DFT results

With MACE-MPA-0 (machine-learned potential), we obtain for TiTaPdAl3 [Amm2, no. 38] a unit cell volume of 188.8 Å³, a number of formula units Z of 2 and a volume per atom of 15.73 Å³.
With r2SCAN, we obtain for Ca2ZnO3 [P21/m] a unit cell volume (12 atoms) of 149.2 Å³.
Calculations on KYNb2O6 [P4/mmm] with PBE yield a unit cell volume (Z = 1) of 130.4 Å³.
Calculations on orthorhombic Ti3Sn with vdW-DF-C09 yield a unit cell volume of 280.2 Å³, a number of formula units Z of 4 and a volume per atom of 17.51 Å³.
Calculations on Ti5Ir [P4/mmm] with PBEsol yield a unit cell volume (6 atoms) of 95.21 Å³ and a volume per atom of 15.87 Å³.
Calculations on MoRu [P-6m2, no. 187] with PET-OMAD-S (machine-learned potential) yield a unit cell volume of 28.57 Å³ and a number of formula units Z of 1.
Calculations on NbSe2 [P63/mmc] with vdW-DF-cx yield a unit cell volume (6 atoms) of 125.9 Å³.
With r2SCAN+rVV10, we obtain for CaGd2Te4 [P2/m, no. 10] a unit cell volume (Z = 1) of 243.1 Å³.
With PBEsol, we obtain for RbBr2 [I4/mmm, no. 139] a unit cell volume of 468.3 Å³ and a number of formula units Z of 4.
With PBE, we obtain for half-Heusler ZrIrAs a unit cell volume (Z = 4) of 233.2 Å³.
Calculations on Ba3W2O9 [R-3c] with r2SCAN yield a unit cell volume (hexagonal axes, Z = 6) of 1252 Å³.
Calculations on BiSb3Se2Te4 [Pm, no. 6] with MACE-MPA-0+D3(BJ) (machine-learned potential) yield a unit cell volume of 304.8 Å³ and a number of atoms in the cell of 10.
Calculations on Lu2SbBi [R-3m, no. 166] with PBE+D3 yield a unit cell volume (hexagonal axes) of 345.5 Å³ and a number of formula units Z of 3.
With r2SCAN, we obtain for Lu4SnC2Sb [P-6m2, no. 187] a unit cell volume (Z = 1) of 162.6 Å³ and a volume per atom of 20.33 Å³.
With PBEsol, we obtain for In3PSb2 [Cm, no. 8] a unit cell volume (24 atoms) of 751.8 Å³.
Calculations on CdMgS2 [Pmn21] with r2SCAN yield a unit cell volume of 191.8 Å³ and a number of atoms in the cell of 8.
Calculations on ScSiO [R-3m, no. 166] with MACE-MPA-0 (machine-learned potential) yield a unit cell volume (hexagonal axes) of 267.5 Å³ and a number of formula units Z of 6.
With r2SCAN, we obtain for CsIO3 (cesium iodate) [Pmn2_1, no. 31] a unit cell volume of 206.1 Å³ and a number of atoms in the cell of 10.
With PBEsol, we obtain for Ag6SbNbS8 [P-4m2] a unit cell volume (16 atoms) of 453.6 Å³ and a volume per atom of 28.35 Å³.
Calculations on ZrPd [Cmcm] with r2SCAN yield a unit cell volume (8 atoms) of 152.2 Å³.
With r2SCAN, we obtain for ScAuSi [P-6m2] a unit cell volume of 106.0 Å³ and a number of formula units Z of 2.
With PBEsol, we obtain for AgCuAu2Sn2 [Immm, no. 71] a unit cell volume of 224.8 Å³ and a number of formula units Z of 2.
With r2SCAN+rVV10, we obtain for KCaZnBr5 [C2/c, no. 15] a unit cell volume of 1049 Å³, a number of formula units Z of 4 and a volume per atom of 32.77 Å³.
Calculations on Cs4CdFeF8 [Cmmm, no. 65] with PET-OMat-S+D3(BJ) (machine-learned potential) yield a unit cell volume (28 atoms) of 579.2 Å³.